Simulation summary

When CoFe₄Ga₂ (R3̄m) is calculated with DFT (r2SCAN), the abs. cross section per particle volume (small sphere in water, 400–700 nm) is 19 μm²/μm³ and the abs. cross section per particle volume (small sphere in water, 700–1350 nm) is 6.5 μm²/μm³.

We ran DFT (r2SCAN) on Pd₆SbTe₂ (I4mm) and found that its abs. cross section per particle volume (small sphere in water, 400–700 nm) is 25 μm²/μm³ and its abs. cross section per particle volume (small sphere in water, 700–1350 nm) is 5.2 μm²/μm³.

When Ni₂Sn₃Y₂ (Cmcm) is calculated with DFT (r2SCAN), the abs. cross section per particle volume (small sphere in water, 400–700 nm) is 14 μm²/μm³ and the abs. cross section per particle volume (small sphere in water, 700–1350 nm) is 5.2 μm²/μm³.

When AlMn₃Ti₄ (P4/mmm) is calculated with DFT (r2SCAN), the abs. cross section per particle volume (small sphere in water, 400–700 nm) is 9.3 μm²/μm³ and the abs. cross section per particle volume (small sphere in water, 700–1350 nm) is 3.7 μm²/μm³.

When MnPt5Sb (P4/mmm) is calculated with DFT (r2SCAN), the abs. cross section per particle volume (small sphere in water, 400–700 nm) is 12 μm²/μm³ and the abs. cross section per particle volume (small sphere in water, 700–1350 nm) is 3.5 μm²/μm³.

We ran DFT (r2SCAN) on Sc₂Zr₃ (R3̄m) and found that its abs. cross section per particle volume (small sphere in water, 400–700 nm) is 17 μm²/μm³ and its abs. cross section per particle volume (small sphere in water, 700–1350 nm) is 5.4 μm²/μm³.

We ran DFT (r2SCAN) on AlPd₂Zn₆ (C2/m) and found that its abs. cross section per particle volume (small sphere in water, 400–700 nm) is 14 μm²/μm³ and its abs. cross section per particle volume (small sphere in water, 700–1350 nm) is 3.9 μm²/μm³.

When GaNiSc (Pnma) is calculated with DFT (r2SCAN), the abs. cross section per particle volume (small sphere in water, 400–700 nm) is 17 μm²/μm³ and the abs. cross section per particle volume (small sphere in water, 700–1350 nm) is 6.5 μm²/μm³.